[DFT (r2SCAN)] Ti3NbIr (space group P-1): Ti 3d orbital occupancy per atom = 2.9, mean energy of the filled titanium 3d states measured from the Fermi level = -1.57 eV, Nb 4d orbital occupancy per atom = 4.4, mean energy of the filled niobium 4d states measured from the Fermi level = -2.03 eV, Ir 5d orbital occupancy per atom = 7.9, mean energy of the filled iridium 5d states measured from the Fermi level = -3.71 eV
[DFT (r2SCAN)] LuRhO3 perovskite: O 2p orbital occupancy per atom = 4.9, mean energy of the filled oxygen 2p states measured from the valence band edge = -4.18 eV
[DFT (r2SCAN)] Mn2CoSn (space group Imm2): Sn 5p orbital occupancy per atom = 3.4, mean energy of the filled tin 5p states measured from the Fermi level = -4.16 eV
[DFT (r2SCAN)] Sr2NiPt3Sn4 (space group P-4m2): Ni 3d orbital occupancy per atom = 9.0, mean energy of the filled nickel 3d states measured from the Fermi level = -1.49 eV, Pt 5d orbital occupancy per atom = 9.2, mean energy of the filled platinum 5d states measured from the Fermi level = -3.52 eV, Sn 5s orbital occupancy per atom = 1.5, mean energy of the filled tin 5s states measured from the Fermi level = -7.75 eV
[DFT (r2SCAN)] Ag1 Ga1 Zn4 (space group F-43m): Ga 4p orbital occupancy per atom = 3.0, mean energy of the filled gallium 4p states measured from the Fermi level = -3.81 eV
[DFT (r2SCAN)] Mg1 Tb2 (space group I4/mmm): Tb 5d orbital occupancy per atom = 2.3, mean energy of the filled terbium 5d states measured from the Fermi level = -0.99 eV
[r2SCAN+rVV10] KBi2Cl8 (space group Cmmm): K 3p orbital occupancy per atom = 6.0, mean energy of the filled potassium 3p states measured from the Fermi level = -12.92 eV, Bi 6s orbital occupancy per atom = 2.0, mean energy of the filled bismuth 6s states measured from the Fermi level = -9.91 eV, Bi 6p orbital occupancy per atom = 1.8, Cl 3p orbital occupancy per atom = 5.4
[DFT (r2SCAN)] Mo1 Nb1 Ta4 (space group C2/m): Ta 5d orbital occupancy per atom = 3.9, mean energy of the filled tantalum 5d states measured from the Fermi level = -1.82 eV, Nb 4d orbital occupancy per atom = 4.4, mean energy of the filled niobium 4d states measured from the Fermi level = -1.74 eV, Mo 4d orbital occupancy per atom = 5.4, mean energy of the filled molybdenum 4d states measured from the Fermi level = -1.97 eV
[r2SCAN+U] Bi1 Ni2 O6 Sn1 (space group R3): Sn 5s orbital occupancy per atom = 0.7, mean energy of the filled tin 5s states measured from the valence band edge = -7.13 eV, Sn 5p orbital occupancy per atom = 0.9, mean energy of the filled tin 5p states measured from the valence band edge = -4.86 eV, O 2p orbital occupancy per atom = 5.1, mean energy of the filled oxygen 2p states measured from the valence band edge = -3.53 eV
[DFT (r2SCAN)] Ir4 Sc3 Sn1 (space group R-3m): Sn 5p orbital occupancy per atom = 2.8, mean energy of the filled tin 5p states measured from the Fermi level = -4.82 eV
[r2SCAN+rVV10] C18H15N3O4 (space group P-1): C 2p orbital occupancy per atom = 2.7, mean energy of the filled carbon 2p states measured from the valence band edge = -5.12 eV, H 1s orbital occupancy per atom = 0.7, mean energy of the filled hydrogen 1s states measured from the valence band edge = -5.78 eV, O 2p orbital occupancy per atom = 4.4, mean energy of the filled oxygen 2p states measured from the valence band edge = -4.12 eV
[DFT (r2SCAN)] Cs3EuF6 (space group R-3m): Cs 5p orbital occupancy per atom = 5.9, mean energy of the filled cesium 5p states measured from the valence band edge = -6.62 eV, Eu 5d orbital occupancy per atom = 1.0, mean energy of the filled europium 5d states measured from the valence band edge = -3.12 eV, Eu 4f orbital occupancy per atom = 6.1, mean energy of the filled europium 4f states measured from the valence band edge = -0.60 eV